Calculated properties

Within HSE06, Ca2Co2SnSi (space group P4mm) (1 + 1 superlattice) (remark: doubtful: it includes the strain energy of another functional's geometry) is found to have an enthalpy of formation of -0.22 eV atom⁻¹.
ScPdLiAl (space group No. 119) was studied in BLYP, where its volume equals 16.8 A^3/atom.
NaMnInCl6 (space group No. 102) was studied in r2SCAN+U+rVV10 shifted to the HSE06 gap, where its long-wavelength refractive index equals 1.80, its electronic dielectric constant equals 3.25, its 589 nm refractive index equals 1.84, its long-wavelength refractive-index anisotropy equals 0.019, its birefringence at a wavelength of 589 nm equals 0.018 and its Abbe number equals 30.
Within r2SCAN + spin-orbit coupling, valence-band holes in FeSi-type RhSn (remark: The undoped crystal's own electrons and holes change the coefficient by 10 μV/K or more up to 10²¹ per cm³ at 300 K, up to 10²¹ at 600 K and up to 10²¹ at 900 K, and the second set's often at heavier doping and lower temperature too. Those values hang on the overlap, and on giving electrons and holes the same relaxation time. HSE06 gives these bands no gap) is found to have a thermoelectric power at 300 K and a carrier density of 1e+18 cm⁻³ of 31 μV/K, a thermoelectric power at 300 K and a carrier density of 1e+19 cm⁻³ of 31 μV/K, a thermoelectric power at 300 K and a carrier density of 1e+20 cm⁻³ of 31 μV/K and a thermoelectric power at 300 K and a carrier density of 1e+21 cm⁻³ of 28 μV/K.